DFT results

| compound | symmetry | functional | result |
|---|---|---|---|
| tetragonal K2LaNbO5 | #129 | r2SCAN meta-GGA | volume of the conventional unit cell (18 atoms) 310.1 Å³ |
| tetragonal ordered Hf0.25Zr0.75O2 | #111 | DFT (PBEsol) | volume of the conventional unit cell 131.8 Å³; number of atoms in the cell 12 |
| rhombohedral ScGeSbS4 | #160 | r2SCAN+rVV10 | volume of the conventional unit cell (hexagonal axes, 21 atoms) 472.2 Å³; volume per atom 22.49 Å³ |
| cubic ScMoV4 | #216 | HISS | volume of the conventional unit cell (24 atoms) 354.1 Å³ |
| trigonal Sr2MgS3 | #164 | r2SCAN+rVV10 | volume of the conventional unit cell 142.4 Å³; number of formula units Z 1 |
| orthorhombic Zn4SSe3 | #31 | PET-OMat-S (machine-learned potential) | volume of the conventional unit cell 363.8 Å³; number of formula units Z 2 |
| tetragonal Cs3CuO2 | #92 | r2SCAN+U | volume of the conventional unit cell 656.4 Å³; number of atoms in the cell 24 |
| CoNiIn2 | P4/mmm | DFT (PBEsol) | volume of the conventional unit cell (Z = 1) 59.09 Å³ |
| cubic Li2AuGa | #216 | SevenNet-l3i5 (machine-learned potential) | volume of the conventional unit cell 247.0 Å³; number of atoms in the cell 16 |
| tetragonal BeZnPbSiAs4 | #82 | MACE-MPA-0 (machine-learned potential) | volume of the conventional unit cell (16 atoms) 369.5 Å³; volume per atom 23.09 Å³ |
| monoclinic CsNi2As2 | #15 | r2SCAN meta-GGA | volume of the conventional unit cell (20 atoms) 461.4 Å³; volume per atom 23.07 Å³ |
| tetragonal Li5Sn2Bi | #139 | r2SCAN+rVV10 | volume of the conventional unit cell (Z = 2) 315.8 Å³; volume per atom 19.74 Å³ |
| tetragonal KLaCrO4 | #107 | CHGNet 0.3.0 (machine-learned potential) | volume of the conventional unit cell (14 atoms) 194.0 Å³; volume per atom 13.86 Å³ |
| TiNbAl6 | P4/mmm | WC | volume of the conventional unit cell 125.8 Å³; number of atoms in the cell 8; volume per atom 15.72 Å³ |
| NaCl (table salt) | - | MACE-MPA-0 (machine-learned potential) | volume of the conventional unit cell 186.5 Å³; number of formula units Z 4; volume per atom 23.31 Å³ |
| orthorhombic Ba3SiS | #74 | DFT (PBEsol) | volume of the conventional unit cell 772.8 Å³; number of formula units Z 4 |
| monoclinic CSi3O8 | #12 | MACE-MPA-0 (machine-learned potential) | volume of the conventional unit cell (24 atoms) 194.9 Å³ |
| triclinic Ag2Ni5Ge4O14 | #2 | PBE+U | volume of the conventional unit cell (25 atoms) 326.0 Å³; volume per atom 13.04 Å³ |
| orthorhombic TiNbN2 | #51 | SCAN | volume of the conventional unit cell (Z = 2) 81.70 Å³ |
| tetragonal VCuGa2 | #123 | DFT-LDA | volume of the conventional unit cell 51.10 Å³; number of atoms in the cell 4; volume per atom 12.78 Å³ |
| orthorhombic Na2MnCl4 | #55 | r2SCAN+rVV10 | volume of the conventional unit cell 307.4 Å³; number of atoms in the cell 14 |
| hcp zinc metal | #194 | r2SCAN+SOC | volume of the conventional unit cell (2 atoms) 28.71 Å³ |
| trigonal RbNaZrF6 | #149 | DFT (PBEsol) | volume of the conventional unit cell 172.4 Å³; number of atoms in the cell 9; volume per atom 19.16 Å³ |
| monoclinic HfTa4C5 (tetratantalum hafnium pentacarbide) | #12 | PET-MAD-S 1.6 (machine-learned potential) | volume of the conventional unit cell (20 atoms) 226.5 Å³; volume per atom 11.33 Å³ |